Computed values

* Sr6Pd3Ag (P21/m): r2SCAN unit cell volume (Z = 2) 693.0 Å³
* In$_2$O$_7$Ti$_2$ (Fd-3m, No. 227): r2SCAN unit-cell volume 983.0 Å³, number of atoms in the cell 88, volume per atom 11.17 Å³